Computed values

r2SCAN predicts that Y3CuGeSe7 (P63) has a mean onsite force constant of the yttrium atoms of 94 N/m, a mean onsite force constant of the copper atoms of 94 N/m, a mean onsite force constant of the germanium atoms of 222 N/m and a mean onsite force constant of the selenium atoms of 115 N/m.

r2SCAN gives BaMg(SO4)2 (R-3) a mean onsite force constant of the barium atoms of 79 N/m, a mean onsite force constant of the magnesium atoms of 148 N/m, a mean onsite force constant of the sulfur atoms of 1267 N/m and a mean onsite force constant of the oxygen atoms of 371 N/m.

r2SCAN+rVV10 gives Se3Zr (#11) a mean onsite force constant of the zirconium atoms of 198 N/m and a mean onsite force constant of the selenium atoms of 125 N/m.

r2SCAN predicts that Ga2GeSe (#122) has a mean onsite force constant of the gallium atoms of 130 N/m, a mean onsite force constant of the germanium atoms of 185 N/m and a mean onsite force constant of the selenium atoms of 111 N/m.